Within MS1, MgCd$_3$TeS$_2$Se (space group Pm) is found to have a unit-cell volume of 226.0 Å³, a number of formula units Z of 1 and a volume per atom of 28.25 Å³. Ga$_3$Al$_2$N$_2$As$_3$ (space group Imm2) was studied in PBE, where its unit-cell volume equals 359.4 Å³ and its number of formula units Z equals 2. BaSr2NiSi2O8 (space group P-3m1) was studied in PBEsol+U, where its cell volume V (Z = 1) equals 179.2 Å³. Within Stillinger-Weber (force field), ordered HgS0.25Se0.25Te0.5 (space group P3m1) is found to have a cell volume V (8 atoms) of 239.3 Å³.